Simulation summary

HSE predicts that Ag3CuIn2 (space group Pm) has an enthalpy of formation of -0.05 eV/atom.
PET-OMat-S (machine-learned potential) gives monoclinic Cu2Al2SeSTe2 (space group C2, no. 5) an enthalpy of formation of -0.49 eV/atom.
vdW-DF-cx gives InSO3H (space group P-1) an enthalpy of formation of -1.07 eV/atom.
r2SCAN+rVV10 predicts that hexagonal AcSc14Te15 (actinium scandium telluride) (space group P63/mcm, no. 193) has an enthalpy of formation of -1.34 eV/atom.
r²SCAN gives tetragonal Au2AgGa intermetallic (space group P4/mmm, no. 123) an enthalpy of formation of -0.07 eV/atom.
r2SCAN+rVV10 gives triclinic SbO2H5F6 (space group P-1, no. 2) an enthalpy of formation of -1.84 eV/atom.
r2SCAN+rVV10 predicts that triclinic LiGdHg10Se4S8 (space group P1, no. 1) has an enthalpy of formation of -0.46 eV/atom.
MACE-MPA-0+D3(BJ) (machine-learned potential) gives tetragonal AuAlS2 (gold aluminum sulfide) (space group P42/m, no. 84) an enthalpy of formation of -0.68 eV/atom.
r²SCAN predicts that hexagonal ErMn6Sn6 intermetallic (space group P6/mmm, no. 191) has an enthalpy of formation of -0.18 eV/atom.
GGA-PBEsol gives tetragonal LuAg2 intermetallic (space group I4/mmm, no. 139) an enthalpy of formation of -0.34 eV/atom.
optB86b-vdW predicts that trigonal Cs2HfF6 (cesium hafnium fluoride) (space group P-3m1, no. 164) has an enthalpy of formation of -3.60 eV/atom.
r²SCAN predicts that NbPdAl (space group Cmcm) has an enthalpy of formation of -0.57 eV/atom.
r2SCAN+rVV10 gives triclinic PbBi30TcSe40S8 (space group P1, no. 1) an enthalpy of formation of -0.36 eV/atom.
r²SCAN predicts that trigonal LiSrLaTi3O9 (space group P3m1, no. 156) has an enthalpy of formation of -3.34 eV/atom.
rev-vdW-DF2 predicts that monoclinic NbSnSe4 (niobium tin selenide) (space group C2/m, no. 12) has an enthalpy of formation of -0.55 eV/atom.
r²SCAN gives W2NiB2 (space group Immm) an enthalpy of formation of -0.46 eV/atom.